DFT results

Task: estimate the AM05 result for hexagonal TiPdGe [#189].
Answer: computed band gap 0.00 eV

Q: What does rev-vdW-DF2 give for a two-dimensional crystal of 3R-tungsten disulphide (2-layer stack)?
A: The cleavage energy is 0.42 J/m2.

Task: estimate the DFT-r2SCAN result for orthorhombic LaIr3Si2 [#74] (without spin polarization).
Answer: volume 16.6 Å³/atom

Task: estimate the MACE-MPA-0 (machine-learned potential) result for YInN2 [P3m1].
Answer: shear modulus (Hill average) 43.85 GPa, Young's modulus (Hill average) 116.2 GPa, elastic constant C11 191.2 GPa, elastic constant C12 98.89 GPa, elastic constant C13 79.12 GPa and elastic constant C33 128.2 GPa